First-principles data

With r²SCAN, we obtain for Mn2NiRh9 (P4/mmm) a plasma energy of 4.60 eV, a root-mean-square Fermi velocity of 3.20 ×10⁵ m/s, a product of resistivity and mean free path of 8.23 ×10⁻¹⁶ Ω m², an ωp,min of 3.64 eV, a maximum Drude plasma frequency of 5.01 eV and a product of resistivity and electron mean free path along the most favourable axis of 7.03 ×10⁻¹⁶ Ω m².

With r²SCAN, we obtain for InRuCoHf (F-43m, no. 216) a plasma energy of 1.23 eV, a root-mean-square Fermi velocity of 2.57 ×10⁵ m/s and a product of resistivity and mean free path of 109 ×10⁻¹⁶ Ω m².